{"compound": "HfFe5", "space_group": "F-43m", "method": "PBEsol", "average volume per atom [Å³/atom]": 12.5}